First-principles data

cubic InB3N4 in #215 was studied in r²SCAN, where its mean electron effective mass equals 0.82 electron masses. Within r2SCAN+rVV10, trigonal TlErSnCl6 in #149 is found to have a mean electron effective mass of 1.60 electron masses. orthorhombic ordered Cd0.75Hg0.25Te in #25 was studied in mTASK, where its mean electron effective mass equals 0.10 electron masses. Within AM05, tetragonal CsLi2Cl3 in #115 is found to have a mean electron effective mass of 0.44 electron masses. Sr2RhO5 in Pnma was studied in r²SCAN, where its mean electron effective mass equals 5.80 electron masses. Within r2SCAN+rVV10, β-CsBiS2 is found to have a mean electron effective mass of 0.56 electron masses. Within LAK, trigonal ordered Mg0.5Zn0.5Se in #156 is found to have a mean electron effective mass of 0.18 electron masses. Within r²SCAN, rhombohedral ordered AlAs0.25Sb0.75 in #160 is found to have a mean electron effective mass of 0.14 electron masses.